Computed values

DFT (PBEsol) gives Mo₄CoSi in I422 a cell volume V of 167.1 Å³, a number of formula units Z of 2 and a volume per atom of 13.92 Å³.

r2SCAN+rVV10 predicts that Ni5Zr3Te6 in Cm has a cell volume V (Z = 2) of 630.8 Å³.

DFT (PBEsol) gives HfZrN2 in P4/nmm a cell volume V of 92.52 Å³ and a number of formula units Z of 2.

GFN1-xTB (tight binding) gives Co₂NiSi₆ in I4/mmm a cell volume V (18 atoms) of 251.7 Å³.